L12 PtNi3 (Pm-3m); LDA; unit cell volume 45.26 Å³; number of formula units Z 1
SrGe4O9 (P321); r2SCAN; unit cell volume (Z = 3) 534.7 Å³
Pb4SSe2Te (C2/m); PET-OMAD-S (machine-learned potential); unit cell volume 462.5 Å³; number of formula units Z 2
titanium vanadium silicide (Ti2VSi2) (P4/mbm); HSE06; unit cell volume (10 atoms) 142.4 Å³
Ta2CN (P3m1); r2SCAN; unit cell volume (Z = 1) 54.10 Å³
V2RhC (R-3m); PBEsol; unit cell volume (hexagonal axes, Z = 3) 134.3 Å³
SrCdPb2S6 (I-42m); PBEsol; unit cell volume 527.4 Å³; number of atoms in the cell 20
Ag-Ga-Al compound AgGaAl4 (P2/c); r2SCAN; unit cell volume (Z = 2) 199.9 Å³